First-principles data

compound	space group	case	method	remark	surface energy [J/m2]	lab value
sulvanite (Cu3S4V)	-	(100) face	r2SCAN+rVV10	-	0.71	-
AgCdInS3	C2221	(201) surface	r2SCAN	-	0.49	-
Sr2GaSbP	P21/m	(100) surface, 20.9 Å film	r2SCAN+SOC	doubtful: it includes the strain energy of another functional's geometry	0.34	-
In2STe2	Imm2	(130) face	r2SCAN	-	0.30	-
AgO2Y	R-3m	(10-17) face	r2SCAN	-	0.49	-
InS4Zn2	R-3m	(0001) face	r2SCAN+rVV10	-	0.30	-
Al3V5	I-4m2	(100) face, 7.4 Å film	HSE06	doubtful: it includes the strain energy of another functional's geometry	2.49	-
InNd3S6	Pnnm	(110) face	r2SCAN+rVV10	-	0.91	-
GeO2	P2/m	(201) face	r2SCAN	-	0.98	-
Sr16Bi7PdPtSc7O48	P-1	(100) surface	r2SCAN	may be polar	1.29	-
NaCl-type NdP	-	(110) face, terminated by a half-occupied layer of NdP, with NdP beneath	r2SCAN	-	1.13	-
CInZr6	R-3	(11-20) face, 8.5 Å film	PET-OMAD-S (machine-learned potential)	-	1.60	-
RuCrP2	Pmc21	(110) surface, 8.1 Å film	HSE06	doubtful: it includes the strain energy of another functional's geometry	0.05	-
Mn4PtRh3	P4/mmm	(001) face	r2SCAN	-	2.11	-
Al4CoCu2	Cm	(010) face, 4.1 Å film	r2SCAN	doubtful	1.58	-
AlBN2	P-4m2	(100) face, 9.8 Å film	r2SCAN	-	2.00	-
KNbTe2	P6_3/mmc	(0001) face	r2SCAN	may be polar	0.77	-
body-centered cubic Nb	-	(110) face	r2SCAN	-	2.21	Nb (Im-3m): mean surface energy = 2.1 J/m² (high temperature, near melting point)
Dy2Fe14Al3	R-3m	(21-31) surface	r2SCAN	-	1.95	-
G-phase Ge7Ni16Zr6	-	(100) face, no spin	r2SCAN	-	2.18	-
Mn2O8V3	C2/m	(100) face	r2SCAN	-	0.91	-
ω-Hf	-	(10-11) face, Hf-terminated, with Hf and Hf beneath	r2SCAN	-	2.01	-
Al2Ir3Mo	P4/mmm	(101) face, 13.8 Å film	LDA	doubtful: it includes the strain energy of another functional's geometry	3.00	-
SbScSe	P4/nmm	(110) face, 10.7 Å film	r2SCAN+rVV10	-	0.61	-